Formula	Symmetry	System	Theory	Result
B2HO9P2Rb	P2_1/c	temp. 600 K	r²SCAN	lattice thermal conductivity along the a axis 1.5 W/mK; lattice thermal conductivity along the b axis 1.2 W/mK; κL,c 1.3 W/mK
YRhTeO6	P-31c	at 300 K	r²SCAN	phononic part of the thermal conductivity 14 W/mK; lattice thermal conductivity κl in the absence of isotopic disorder 14 W/mK; lattice thermal conductivity κL for 100 nm grains 8.0 W/mK; thermal diffusivity of the lattice 5.6 mm²/s; volumetric heat capacity at constant volume 2.43 MJ/(m³ K); heat-capacity-weighted phonon–phonon linewidth in per cent of frequency 0.70